| Crystal | Symmetry | System | Theory | Mean of the two principal surface stresses (tension positive) [N/m] |
|---|---|---|---|---|
| CaBi2O4(110) | C2/c | terminated by Bi over CaO3 | r2SCAN | 0.3 |
| UPdSb(10-10) | P63/mmc | terminated by a half-occupied layer of U over PdSb | r2SCAN | -1.3 |
| Li3DySb2 | P-3m1 | (0001) surface, ending in half a plane of Li over Li and Sb | r2SCAN | 0.0 |
| Mg2ZnS3 | Cc | (010) surface, ending in MgZnS2 over Mg2S2 | r2SCAN | 0.0 |
| La3Pt4 | R-3 | (14-50) surface, ending in Pt over La | r2SCAN | 1.2 |
| Rh3PdIn4(0001) | R-3m | terminated by a half-occupied layer of Pd over In | r2SCAN | 2.9 |
| NiPt8(100) | I4/mmm | terminated by a half-occupied layer of NiPt2 over 3 Pt | r2SCAN | 2.7 |
| LaMg2Ni2(001) | C2/m | terminated by Mg over Ni | r2SCAN | 0.6 |
| CdAlSbS | R3m | (11-20) surface, ending in CdAlSbS over CdAlSbS | r2SCAN+rVV10 | 0.3 |
| As2SeS2(110) | P21/c | terminated by a half-occupied layer of S over As, a half-occupied layer of S, As, S, As, a half-occupied layer of S and Se | r2SCAN+rVV10 | 0.3 |
| UPdGa(10-10) | P-62m | terminated by a half-occupied layer of UPdGa over Ga | r2SCAN | 0.9 |
| LaZn2(110) | Imma | terminated by Zn over La | r2SCAN | 0.8 |